With DFT (r2SCAN), we obtain for Sn2Ta2O7 (space group P21/c) a density of 6.50 g/cm³, an energy above competing phases of 74 meV/atom and a cohesive energy of 6.27 eV/atom. In experiments on Sn2Ta2O7 (sukulaite, Fd-3m), the density is 8.33 g/cm³ (synthetic).

With DFT (r2SCAN), we obtain for Ti7InN2 (space group Fm-3m) a density of 5.463 g/cm³, a mean distance to the nearest neighbour of 2.259 Å, a lattice constant a of 8.345 Å and a mean distance from the In site to its 12 nearest neighbours of 2.950 Å.